We ran r2SCAN+rVV10 on Rb2SrGeCl6 (space group P21/c) and found that its energy above hull is 56 meV/atom, its cohesive energy is 3.63 eV/atom and its density is 2.99 g/cm³.
We ran HSE06 hybrid DFT on K2Mg3Br8 (space group C2/m) and found that its calculated least direct gap is 5.33 eV and its calculated band gap with spin-orbit coupling is 5.18 eV.